DFT results

Within PBEsol, trigonal Ni9Al2Ge [#164] is found to have a unit cell volume of 130.9 Å³ and a number of formula units Z of 1.
Within r²SCAN, rhombohedral NbTaAl10 [#148] is found to have a volume of the conventional unit cell (hexagonal axes) of 574.5 Å³ and a number of formula units Z of 3.
Within r2SCAN+D4, tetragonal RaSiN2 [#122] is found to have a cell volume V (Z = 4) of 240.5 Å³.
Within PET-OMat-S (machine-learned potential), tetragonal YPt3Ga4 [#123] is found to have a unit-cell volume of 149.7 Å³, a number of atoms in the cell of 8 and a volume per atom of 18.71 Å³.
Within HSE06, trigonal SrMg5P4 [#164] is found to have a cell volume of 211.6 Å³, a number of formula units Z of 1 and a volume per atom of 21.16 Å³.
Within r2SCAN+U, gamma′-V2O5 [Pnma] is found to have a volume of the unit cell of 385.8 Å³, a number of atoms in the cell of 28 and a volume per atom of 13.78 Å³.
Within r2SCAN+rVV10, rhombohedral Lu4SbAs3 [#166] is found to have a cell volume V (hexagonal axes) of 573.6 Å³ and a number of formula units Z of 3.
hexagonal LaLuO3 (lanthanum lutetium oxide) [#194] was studied in PBE, where its cell volume V (Z = 2) equals 164.5 Å³.
Li5NbO5 [C2/m] was studied in r²SCAN, where its unit cell volume (22 atoms) equals 212.6 Å³ and its volume per atom equals 9.661 Å³.
cubic Mg3Ni2In [#227] was studied in r²SCAN, where its unit cell volume equals 1635 Å³ and its number of formula units Z equals 16.
cubic PtInGa [#216] was studied in PBEsol, where its unit cell volume (Z = 4) equals 234.9 Å³.
Within PET-OMAD-S (machine-learned potential), triclinic Zn5HgS6 [#1] is found to have a conventional cell volume of 217.5 Å³ and a number of formula units Z of 1.
Within PBE, MoFeP [P-62m] is found to have a volume of the unit cell of 109.8 Å³ and a number of formula units Z of 3.
orthorhombic ZrIBr2 [#63] was studied in rev-vdW-DF2, where its cell volume (16 atoms) equals 528.2 Å³.
orthorhombic LaIn2O4 [#63] was studied in PBEsol, where its unit cell volume equals 397.1 Å³, its number of formula units Z equals 4 and its volume per atom equals 14.18 Å³.
tetragonal ordered La4Ge2.5Si0.5 [#82] was studied in r²SCAN, where its unit cell volume equals 827.4 Å³, its number of atoms in the cell equals 28 and its volume per atom equals 29.55 Å³.
Within rev-vdW-DF2, monoclinic NbCrSe5 [#11] is found to have a unit cell volume of 298.9 Å³, a number of atoms in the cell of 14 and a volume per atom of 21.35 Å³.
Within PBEsol, tetragonal La2HgCuSb4 [#115] is found to have a unit cell volume of 205.0 Å³ and a number of formula units Z of 1.
rhombohedral PbBi2O4 [#166] was studied in r2SCAN+rVV10, where its cell volume (hexagonal axes, 21 atoms) equals 406.3 Å³.
orthorhombic GaB2N2P [#42] was studied in r2SCAN+rVV10, where its volume of the unit cell (24 atoms) equals 284.2 Å³ and its volume per atom equals 11.84 Å³.
tetragonal Au5Cu3 [#123] was studied in HSEsol, where its conventional cell volume (Z = 1) equals 119.6 Å³ and its volume per atom equals 14.95 Å³.
ScMn2Co2Ni2SnSb2 [I-4m2] was studied in r²SCAN, where its volume of the unit cell (20 atoms) equals 322.2 Å³ and its volume per atom equals 16.11 Å³.
L12 PtNi3 [#221] was studied in MEAM (force field), where its conventional cell volume equals 47.83 Å³, its number of formula units Z equals 1 and its volume per atom equals 11.96 Å³.
Within PBEsol, triclinic SrAg2GeS3Se [#1] is found to have a volume of the unit cell (Z = 1) of 179.6 Å³.